DFT results

Crystal; Space group; Functional; Remark; Result
InB3P2Sb2; C2; SG4; -; unit cell volume (Z = 2) 275.9 Å³
strontium nickelate (SrNiO3); Pm-3m; PBEsol+U; doubtful; unit cell volume (5 atoms) 54.60 Å³
BaSb3; C2/m; r2SCAN+rVV10; -; "unit cell volume 559.0 Å³; number of formula units Z 4"
Zr2GeAsTe2; P-4m2; HSE06+D3(BJ); -; "unit cell volume (Z = 1) 123.4 Å³; volume per atom 20.57 Å³"
AlCoIrMn; F-43m; SevenNet-0 (machine-learned potential); -; unit cell volume (16 atoms) 208.5 Å³
HfZr2PbO8; I-42m; DFT (PBEsol); -; "unit cell volume 276.8 Å³; number of atoms in the cell 24; volume per atom 11.53 Å³"
Nb3NiF18; R32; r2SCAN+rVV10; -; unit cell volume (hexagonal axes, 66 atoms) 851.4 Å³
BeCaSi; I41md; r2SCAN meta-GGA; -; unit cell volume (12 atoms) 224.8 Å³
Ir2MgCa5O12; P1; DFT (PBEsol); -; "unit cell volume 263.3 Å³; number of atoms in the cell 20; volume per atom 13.16 Å³"
Pb3SSe2; P21/m; r2SCAN meta-GGA; -; "unit cell volume 342.2 Å³; number of atoms in the cell 12"
Pb4ZrHf3Mg8; I4/mmm; r2SCAN meta-GGA; -; "unit cell volume 696.9 Å³; number of formula units Z 2; volume per atom 21.78 Å³"
dimanganese boride (Mn2B); I4/mcm; HSEsol; -; "unit cell volume (12 atoms) 98.31 Å³; volume per atom 8.193 Å³"
TaLa2KO6; P4mm; RPBE; -; unit cell volume (Z = 1) 160.5 Å³
H4TeO5; C2/c; HSE06 hybrid DFT; -; unit cell volume (Z = 4) 388.8 Å³
Cd6TeS4Se; Cm; SevenNet-0 (machine-learned potential); -; "unit cell volume (24 atoms) 678.5 Å³; volume per atom 28.27 Å³"
AuRa; Fm-3m; r2SCAN meta-GGA; -; unit cell volume (Z = 4) 317.3 Å³
CuRhHf4; P4/mmm; DFT (PBEsol); -; unit cell volume (6 atoms) 109.2 Å³
InAl4N5; Immm; DFT (PBEsol); -; "unit cell volume 184.6 Å³; number of atoms in the cell 20; volume per atom 9.228 Å³"
FeKCsGeTe4; I222; r2SCAN+rVV10; -; "unit cell volume 550.6 Å³; number of formula units Z 2"
Bi2LaSb; C2/m; DFT (PBEsol); -; "unit cell volume 233.1 Å³; number of formula units Z 2"
Rh3LaB2; P6/mmm; r2SCAN meta-GGA; -; "unit cell volume 81.84 Å³; number of atoms in the cell 6"
W4SiGe5; Imm2; DFT (PBE); -; "unit cell volume 417.8 Å³; number of formula units Z 2"
copper(I) phosphide (Cu3P); Pm-3m; HSE06 hybrid DFT; -; "unit cell volume 85.48 Å³; number of formula units Z 1"
GaIn3Se4; P3m1; r2SCAN+D3(BJ); -; "unit cell volume 225.4 Å³; number of atoms in the cell 8"